Simulation summary

## ZrMnPd6 (space group P4/mmm)
r²SCAN results
volume of the unit cell: 123.8 Å³
number of formula units Z: 1

## Ru2Mg (space group Fd-3m)
MACE-MPA-0 (machine-learned potential) results
volume of the conventional unit cell (24 atoms): 385.1 Å³

## Zn2Pd8P (space group C2/m)
PBEsol results
cell volume V (22 atoms): 316.6 Å³

## Co2NaRbO4 (space group I-4)
r²SCAN results
cell volume: 230.9 Å³
number of formula units Z: 2
volume per atom: 14.43 Å³

## AgTiLaN (space group Cmcm)
PBEsol results
conventional cell volume (16 atoms): 282.3 Å³

## Ti2Se3 (space group R-3m)
LDA results
unit cell volume (hexagonal axes): 293.7 Å³
number of atoms in the cell: 15

## Zn3Cd2MgSe6 (space group P31m)
r²SCAN results
unit cell volume: 303.4 Å³
number of atoms in the cell: 12

## MnTlNaH6 (space group F-43m)
MACE-MPA-0 (machine-learned potential) results
remark: not the ground state
cell volume V (Z = 4): 433.1 Å³
volume per atom: 12.03 Å³